Simulation summary

DFT-r2SCAN gives potassium iridium selenide (KIrSe₂) [R3̄m, #166] a cell volume V (hexagonal axes, 12 atoms) of 275.2 Å³.

PET-OMat-S (machine-learned potential) predicts that Fe₅Cu₄Pt intermetallic [P4/mmm, #123] has a cell volume V of 123.2 Å³ and a number of atoms in the cell of 10.